compound & symmetry & system & method & result \\
\hline
Ba$_{4}$BiAsO & I4mm, no. 107 & at 300 K & r2SCAN+rVV10 & frequency below which heat is carried in 100 nm grains (50%) 44 cm-1; frequency below which heat is carried in 100 nm grains (90%) 275 cm-1 \\
Ag2InGaTe2Se2 & C2 & - & r2SCAN+rVV10 & electron density of states mass 0.082 m_e; effective density of conduction states at 300 K 5.9e+17 per cm³; distance to the next conduction band 1.82 eV; hole mass 0.67 m_e; hole density of states mass 1.1 m_e; effective density of valence states at 300 K 3.1e+19 per cm³ \\